{"compound": "CrWN2", "space_group": "P3m1", "method": "MACE-MPA-0 (machine-learned potential)", "remark": "doubtful: it relaxed to a cell whose proportions differ from the given one's by over 8%", "cell volume V [Å³]": 42.08, "number of atoms in the cell": 4}
{"compound": "W3TaSe8", "space_group": "Pmm2", "method": "rev-vdW-DF2", "cell volume V (12 atoms) [Å³]": 250.7}
{"compound": "C7H7NO2S4", "space_group": "P21/c", "method": "rVV10", "cell volume V (Z = 4) [Å³]": 1006}
{"compound": "CsCl-type ruthenium aluminide", "method": "TM", "cell volume V (2 atoms) [Å³]": 26.44}